Simulation summary

Formula; Symmetry; System; Functional; Remark; Result
cesium tetrabromomanganate; Pnma; -; r²SCAN+U+rVV10; -; Curie–Weiss temperature -4.6 K
Pb₅AuCl₁₂; C2/m; -; r²SCAN+rVV10; -; "mean atoms-in-molecules (AIM) basin volume for Pb 25.1 Å³; mean atoms-in-molecules (AIM) basin volume for Au 21.4 Å³; mean atoms-in-molecules (AIM) basin volume for Cl 31.3 Å³"
Ni₂AgAl₃; P3m1; cobalt incorporated on the nickel sublattice (6-fold site), 1 in 8; SCAN; -; D(E) averaged from about 0.4 eV below to about 0.4 eV above EF 0.505 states/eV per atom
K₃OAt; Pm3̄m; -; r²SCAN+rVV10; -; "average Bader charge of K 0.78 e; average Bader charge of O -1.53 e; average Bader charge of At -0.80 e"
Cu₂Au₆In; C2/m; -; DFT (r2SCAN); -; mean ε2 over 800–2500 nm (interband only, no Drude term) 33
LaPtGa2; Cmcm; -; DFT (r2SCAN); -; volume 21.3 Å³/atom
ScNiRhGa; F4̄3m; -; DFT (r2SCAN); -; "wavelength of the reflectance dip 570 nm; dip reflectance 40 %"
K2Zr7O15; R3; -; a learned potential, on a structure that the potential relaxed and DFT didn't; -; "mean atomic volume of the structure optimised with a machine-learned potential and not with DFT 13.40 Å³/atom; energy of formation ΔEf from a machine-learned interatomic potential at the geometry optimized with that potential rather than DFT -3.478 eV per atom; energy relative to competing phases from a machine-learning potential, on a geometry optimized with the potential but not with DFT 80 meV per atom"
TiSnGeO₆; P3̄1c; holes; r²SCAN + spin-orbit coupling; -; "peak thermoelectric power factor per relaxation time at 300 K 16 ×10¹⁰ W/(m K² s); peak thermoelectric power factor per relaxation time at 600 K 31 ×10¹⁰ W/(m K² s); peak thermoelectric power factor per relaxation time at 900 K 37 ×10¹⁰ W/(m K² s)"
amorphous Hf57Si35Sr8 oxide; -; -; r²SCAN+rVV10; "a learned potential made the glass; this method failed its lab check; its conductivities tend to be low"; "harmonic (Allen-Feldman) thermal conductivity at 100 K 0.335 W/m-K; harmonic (Allen-Feldman) thermal conductivity at 150 K 0.451 W/m-K; harmonic (Allen-Feldman) thermal conductivity at 200 K 0.537 W/m-K; harmonic (Allen-Feldman) thermal conductivity at 250 K 0.600 W/m-K; harmonic (Allen-Feldman) thermal conductivity at 400 K 0.710 W/m-K; harmonic (Allen-Feldman) thermal conductivity at 500 K 0.747 W/m-K"
Sr3WN4; Pmn21; W on N's site, site 4b at 0.2 0.69 0.55; hybrid DFT (HSE06); further charges may be stable; "(2+/+) double donor level above the valence band 1.24 eV; (2+/+) double donor level below the conduction band 1.89 eV; (+/0) donor level above the valence band 2.30 eV; (+/0) donor level below the conduction band 0.83 eV"
WPt₆Ag; P4/mmm; -; DFT (r2SCAN); -; "rigidity modulus 87.1 GPa; Young's modulus of elasticity 234 GPa; ν 0.34; density ρ 19.7 g/cm3; hydrostatic bulk modulus 251 GPa; AU 0.34"
Bi2SbTe3; P-3m1; -; r²SCAN+rVV10; -; "imaginary part of the interband dielectric function at 3 eV 16; imaginary part of the interband dielectric function at 5 eV 2.5"
CePmCl5; P21/m; -; r²SCAN+U shifted to the HSE06 gap; -; "refractive index n (λ → ∞) 2.15; electronic part of the relative permittivity (εel) 4.63; refractive index at 589 nm 1.82; long-wavelength birefringence 0.485; Δn at 589 nm 0.782; direct absorption edge (α = 1 μm⁻¹) 1.50 eV"
K₂PuHfO₆; Fm3̄m; -; hybrid DFT (HSE06); -; computed Eg (direct) 2.22 eV
C14H12ClNO3S; P-1; -; r²SCAN+rVV10; -; "size of the S NMR quadrupolar coupling CQ 9.57 MHz; position of the highest-frequency peak in the sulfur NQR spectrum 4.80 MHz; electric field gradient Vzz at Cl 35.0 ×10²¹ V/m²; EFG asymmetry parameter η at the Cl site 0.15; size of the Cl NMR quadrupolar coupling CQ 69.2 MHz; position of the highest-frequency peak in the chlorine NQR spectrum 34.7 MHz"
Sm₅Si₃C; P6₃/mcm; -; DFT (r2SCAN); -; "L* 73; CIE 1976 a* coordinate -1; colour coordinate b* 2; CIELAB chroma C* 3"
Nb₂Al; I4/mcm; neutral vacant aluminum site, 24-atom cell; DFT (PBEsol); -; D(E) averaged from about 0.4 eV below to about 0.4 eV above EF 0.832 states/eV per atom
HfZr₂NbO; P4/mmm; -; DFT (r2SCAN); -; "unscreened free-carrier plasma energy ħω_p 4.62 eV; lowest principal unscreened plasma frequency 4.55 eV; lowest plasmon energy ħω_pl 9.48 eV; plasmonic quality factor −ε1/ε2 at 633 nm 0.20; solar absorptance αs (opaque) 38 %; visible transmittance T_vis at a film thickness of 10 nm 22 %"
Ca4Nb2O9; P-1; -; DFT (r2SCAN); -; enthalpy of formation -3.22 eV per atom
Ag₂Al; Pnma; -; DFT (r2SCAN); -; mean ε2 over 800–2500 nm (interband only, no Drude term) 18
CaS3O9; C2; -; hybrid DFT (HSE06); -; "computed Eg (direct) 4.18 eV; density ρ 2.16 g/cm3; E_hull (compound itself excluded from the hull) 14 meV per atom"
rock-salt manganese monotelluride; Fm3̄m; -; r²SCAN+rVV10; -; cV(298 K) 0.267 J/g·K
Sr₆TeSe₃S₂; C2/m; -; r²SCAN+rVV10; -; "rigidity modulus 30.6 GPa; Young's modulus of elasticity 75.2 GPa; ν 0.23; density ρ 4.34 g/cm3; hydrostatic bulk modulus 46.4 GPa; AU 0.67"
K₃CeTa₂O₉; P3̄m1; -; DFT (r2SCAN); -; volume 14.3 Å³/atom
Ba₆OSe₃S₂; C2/m; -; r²SCAN+rVV10; -; "me* along b 0.36 mₑ; me*[001] 0.37 mₑ; effective mass of electrons normal to the (100) plane 0.82 mₑ"
CaAlF₆; Fm3̄m; -; DFT (r2SCAN); -; magnetic moment at the F site 0.16 μB
hcp indium metal; -; started as Cmcm; GAM; doubtful; energy per atom referenced to the I4/mmm structure -3.51 meV per atom
Zr₃Al₅; Cmcm; -; DFT (r2SCAN); -; enthalpy of formation -0.56 eV per atom
Pd6BiSb; P4/mmm; -; DFT (r2SCAN); -; "σ_abs/V for a small spherical nanoparticle in water at λ = 400–700 nm 14 μm²/μm³; σ_abs/V for a small spherical nanoparticle in water at λ = 700–1350 nm 4.4 μm²/μm³"
amorphous Zn₀.₂Sn₀.₂O₀.₆; -; carbon incorporated on the oxygen site, mean over sites; hybrid DFT (HSE06); "this method failed its lab check; a learned potential made the glass; often metastable"; "(0/2−) transition level above the valence band 2.88 eV; (0/2−) transition level below the conduction band -0.38 eV"
RbAuPo₂; P4/mbm; -; r²SCAN+rVV10; -; energy separation between the two highest valence bands 0.00 eV